At the r2SCAN level, PbMn2 in Cmcm shows a unit cell volume of 232.9 Å³, a number of formula units Z of 4 and a volume per atom of 19.41 Å³. At the MACE-MPA-0 (machine-learned potential) level, ZnMgSr in P4/nmm shows a unit-cell volume (6 atoms) of 168.9 Å³ and a volume per atom of 28.16 Å³. At the WC level, H8As2ClF in F-43m shows a unit cell volume of 528.1 Å³ and a number of formula units Z of 4. According to r²SCAN+rVV10, CsTi3Bi5 in P6/mmm has a cell volume (Z = 1) of 272.1 Å³. According to rVV10, Li4H16As3PC4O12 in P1 (remark: doubtful: the cell isn't fully relaxed) has a unit-cell volume (Z = 1) of 418.0 Å³. At the PBEsol level, AlRbP in C2/m shows a unit cell volume of 302.4 Å³ and a number of atoms in the cell of 12. According to PBE, CaCo3Si6 in Cmcm has a volume of the conventional unit cell of 584.0 Å³, a number of atoms in the cell of 40 and a volume per atom of 14.60 Å³. According to r2SCAN, Ba3NiZn3 in C2/m has a unit cell volume (28 atoms) of 839.4 Å³. According to PET-MAD-S 1.6+D3(BJ) (machine-learned potential), TaP in I41md has a volume of the conventional unit cell of 123.3 Å³, a number of formula units Z of 4 and a volume per atom of 15.41 Å³. According to PBE+D3(BJ), KCs3F4 in Pm-3m has a unit cell volume of 211.4 Å³ and a number of formula units Z of 1. At the r²SCAN+rVV10 level, IrSnO4 in Pmma shows a volume of the conventional unit cell of 810.0 Å³, a number of formula units Z of 12 and a volume per atom of 11.25 Å³. According to r2SCAN, BaPt2Ga in Pmmn has a cell volume of 190.0 Å³ and a number of atoms in the cell of 8. At the PBEsol level, GaInAl2Se6 in P-6m2 shows a unit cell volume of 240.6 Å³ and a number of formula units Z of 1. At the BEEF-vdW level, Al2Hg2CaBa in P-3m1 shows a unit-cell volume of 167.9 Å³ and a number of atoms in the cell of 6. At the PET-OMat-S (machine-learned potential) level, CsCl-type RhAl shows a unit cell volume of 27.02 Å³, a number of atoms in the cell of 2 and a volume per atom of 13.51 Å³. According to PBEsol, BiScSr2O6 in P21/c has a conventional cell volume of 273.5 Å³ and a number of formula units Z of 2. At the rev-vdW-DF2 level, S in P3221 (remark: doubtful: it relaxed to a cell whose proportions differ from the given one's by over 8%) shows a volume of the unit cell (9 atoms) of 213.7 Å³. At the r2SCAN level, FeGe in Pnma shows a volume of the unit cell (Z = 4) of 110.4 Å³ and a volume per atom of 13.80 Å³. At the PBEsol level, VTiHf2N2 in Pm shows a cell volume V of 78.21 Å³ and a number of atoms in the cell of 6. According to r2SCAN, InScBi2O6 in R3 has a unit-cell volume (hexagonal axes) of 424.2 Å³, a number of formula units Z of 3 and a volume per atom of 14.14 Å³. According to SevenNet-l3i5 (machine-learned potential), Cs2SiF6 in Fm-3m has a unit-cell volume (Z = 4) of 745.9 Å³. According to PBEsol, AgZn3Ba2 in R-3m has a unit cell volume (hexagonal axes, 18 atoms) of 432.0 Å³ and a volume per atom of 24.00 Å³. At the HSEsol level, Sn2Te5 in C2/m shows a unit cell volume (Z = 2) of 476.0 Å³ and a volume per atom of 34.00 Å³. According to GFN1-xTB (tight binding), SnGe11 in P3m1 has a volume of the conventional unit cell (12 atoms) of 298.8 Å³.